Calculated properties

With DFT (r2SCAN), we obtain for rhombohedral LuCuGaO<sub>4</sub> [#160] a volumetric mass density of 7.46 g cm⁻³, a ΔE vs. competing phases of 94 meV atom⁻¹, a cohesive energy of the solid of 5.47 eV atom⁻¹ and a DOS at the Fermi level of 0.06 per eV per atom.

Calculations on monoclinic Be<sub>6</sub>O<sub>3</sub>(BO<sub>3</sub>)<sub>2</sub> [#15] with DFT (r2SCAN) yield a volumetric mass density of 2.83 g cm⁻³, a ΔE vs. competing phases of 97 meV atom⁻¹ and a cohesive energy of the solid of 6.34 eV atom⁻¹.

With DFT-PBEsol, we obtain for MnP-type vanadium arsenide a volumetric mass density of 7.11 g cm⁻³ and a DOS at the Fermi level of 0.46 per eV per atom. Experiment gives it a density of 6.28 g/cm³.

Calculations on cubic BaCo<sub>4</sub>TiO<sub>7</sub> [#216] with r²SCAN+U yield a volumetric mass density of 5.52 g cm⁻³ and a ΔE vs. competing phases of 53 meV atom⁻¹.